First-principles data

When Zr$_3$Ti$_3$N (Fd$\bar{3}$m) is calculated with r²SCAN, the volume is 18 Å³ per atom.
We ran TM on NaK2I3 (I4/mmm) and found that its mean electron effective mass is 0.32 electron masses.
When La$_7$Bi$_3$N$_2$ (I4/mmm) is calculated with r2SCAN+rVV10, the bulk modulus is 64 GPa.
We ran r2SCAN+rVV10 with HSE06 band edges on a film of rhombohedral BaTiO$_3$(11$\bar{2}$0) on BiScO$_3$(010) and found that its valence offset (film less substrate) is -0.46 eV.